Computed values

With DFT-r2SCAN, we obtain for FeCoNi3Pt3 (space group C2/m) a unit cell volume (16 atoms) of 205.9 Å³.
With MACE-MPA-0 (machine-learned potential), we obtain for Ni3PdB2 (space group Fmm2, #42) a unit cell volume (24 atoms) of 231.9 Å³.
Calculations on Ga2Au3Cu3 (space group Fmmm, #69) with DFT-HSE06 (remark: doubtful: it relaxed to a cell whose proportions differ from the given one's by over 8%) yield a unit cell volume (Z = 4) of 480.3 Å³.
Calculations on ScO (space group R-3m, #166) with DFT-r2SCAN yield a unit cell volume (hexagonal axes, 12 atoms) of 170.7 Å³ and a volume per atom of 14.22 Å³.
Calculations on Ni2Sn3 (space group R-3c) with DFT (LDA) yield a unit cell volume (hexagonal axes) of 557.0 Å³ and a number of atoms in the cell of 30.
Calculations on Hg3Yb (space group P6_3/mmc, #194) with DFT-PBEsol yield a unit cell volume (8 atoms) of 181.2 Å³ and a volume per atom of 22.65 Å³.
With DFT-r2SCAN, we obtain for rutile SnO2 (space group P42/mnm) a unit cell volume of 72.87 Å³, a number of formula units Z of 2 and a volume per atom of 12.14 Å³.
With DFT-r2SCAN, we obtain for thortveitite (Sc2Si2O7) (space group C2/m) a unit cell volume (Z = 2) of 253.0 Å³.
Calculations on InCu (space group Pmma) with DFT-PBEsol yield a unit cell volume of 67.29 Å³ and a number of formula units Z of 2.
Calculations on Mg4S5O18 (space group P2_1/m, #11) with r2SCAN+rVV10 yield a unit cell volume of 617.8 Å³ and a number of formula units Z of 2.
With DFT-r2SCAN, we obtain for TiNbGe (space group P4/nmm) a unit cell volume of 98.04 Å³ and a number of formula units Z of 2.
With LAK, we obtain for NaO (space group P-62m, #189) a unit cell volume (12 atoms) of 143.4 Å³ and a volume per atom of 11.95 Å³.
With GFN1-xTB (tight binding), we obtain for SnSi4C3Ge2 (space group P3m1) a unit cell volume of 155.0 Å³ and a number of atoms in the cell of 10.
With SevenNet-0 (machine-learned potential), we obtain for HfSnO4 (space group P-42_1m, #113) a unit cell volume (12 atoms) of 152.4 Å³.
With DFT (LDA), we obtain for Mo6SiGe (space group Pm-3, #200) a unit cell volume of 114.2 Å³ and a number of formula units Z of 1.
Calculations on Sc2CoCuSn2 (space group P3m1) with DFT-r2SCAN yield a unit cell volume (Z = 1) of 113.2 Å³.